Computed values

When F₄N₂SrTh₂ (I4/mmm) (temperature: 300) is calculated with DFT (PBEsol), the four-phonon scattering fraction for heat-carrying phonons at 300 K (BTE, PBEsol) is 8 % and the Λ_50 (PBEsol phonon BTE, 300 K) is 17.6 nm. We ran DFT (PBEsol) on La4O5S (P-3m1) (temperature: 300) and found that its four-phonon scattering fraction for heat-carrying phonons at 300 K (BTE, PBEsol) is 17 % and its Λ_50 (PBEsol phonon BTE, 300 K) is 12.0 nm.